orthorhombic Rb3MoH7 (space group Fmm2, #42)
functional: r²SCAN
field gradient Vzz (Mo): 8.15 ×10²¹ V/m²
field gradient's asymmetry (Mo): 0.09
quadrupole coupling size (Mo): 4.34 MHz
highest NQR line (Mo): 1.30 MHz

tetragonal Y4AgIn3 (space group P4/mmm, #123)
functional: r²SCAN
field gradient Vzz (Ag): 3.69 ×10²¹ V/m²
field gradient's asymmetry (Ag): 0.00

ZrTiSi2 (space group P21/m)
functional: r²SCAN
field gradient Vzz (Zr): -1.65 ×10²¹ V/m²
field gradient's asymmetry (Zr): 0.14
quadrupole coupling size (Zr): 7.00 MHz
highest NQR line (Zr): 2.09 MHz
field gradient Vzz (Ti): -0.35 ×10²¹ V/m²
field gradient's asymmetry (Ti): 0.95

tetragonal Na4BeAlSi4O12Cl (space group I-4, #82)
functional: r²SCAN
field gradient Vzz (Si): -2.99 ×10²¹ V/m²
field gradient's asymmetry (Si): 0.70
field gradient Vzz (Cl): 0.44 ×10²¹ V/m²
field gradient's asymmetry (Cl): 0.00
quadrupole coupling size (Cl): 0.862 MHz
highest NQR line (Cl): 0.431 MHz

tetragonal TiHg (space group P4/mmm, #123)
functional: r²SCAN
field gradient Vzz (Ti): 2.10 ×10²¹ V/m²
field gradient's asymmetry (Ti): 0.00
quadrupole coupling size (Ti): 12.6 MHz
highest NQR line (Ti): 2.69 MHz

tetragonal Ba5Rh2Au (space group I4/mcm, #140)
functional: r²SCAN
field gradient Vzz (Rh): -6.18 ×10²¹ V/m²
field gradient's asymmetry (Rh): 0.31

triclinic TlIn2AlF6 (space group P-1, #2)
functional: r²SCAN
field gradient Vzz (Tl): -11.3 ×10²¹ V/m²
field gradient's asymmetry (Tl): 0.09
field gradient Vzz (In): -5.99 ×10²¹ V/m²
field gradient's asymmetry (In): 0.73
quadrupole coupling size (In): 112 MHz
highest NQR line (In): 17.8 MHz

monoclinic Er2Mo2C3 (space group C2/m, #12)
functional: r²SCAN
field gradient Vzz (Mo): -9.08 ×10²¹ V/m²
field gradient's asymmetry (Mo): 0.20
quadrupole coupling size (Mo): 4.83 MHz
highest NQR line (Mo): 1.44 MHz

monoclinic Cu2GaSe3 (space group Cc, #9)
functional: r²SCAN
field gradient Vzz (Ga): -2.41 ×10²¹ V/m²
field gradient's asymmetry (Ga): 0.85
quadrupole coupling size (Ga): 9.95 MHz
highest NQR line (Ga): 5.54 MHz

La2Nb2O5Se2 (space group I4/mmm)
functional: r²SCAN
field gradient Vzz (La): 7.03 ×10²¹ V/m²
field gradient's asymmetry (La): 0.00
quadrupole coupling size (La): 35.0 MHz
highest NQR line (La): 7.51 MHz
field gradient Vzz (Nb): 3.66 ×10²¹ V/m²
field gradient's asymmetry (Nb): 0.00

Sc10Ga3Sb3 (space group P-62m)
functional: r²SCAN
field gradient Vzz (Ga): 6.68 ×10²¹ V/m²
field gradient's asymmetry (Ga): 0.35
quadrupole coupling size (Ga): 27.6 MHz
highest NQR line (Ga): 14.1 MHz
field gradient Vzz (Sb): 11.0 ×10²¹ V/m²
field gradient's asymmetry (Sb): 0.14

tetragonal SrMgZnIn2 (space group I-4m2, #119)
functional: r²SCAN
field gradient Vzz (Sr): 2.64 ×10²¹ V/m²
field gradient's asymmetry (Sr): 0.00
quadrupole coupling size (Sr): 19.5 MHz
highest NQR line (Sr): 3.25 MHz
field gradient Vzz (Mg): -0.72 ×10²¹ V/m²
field gradient's asymmetry (Mg): 0.00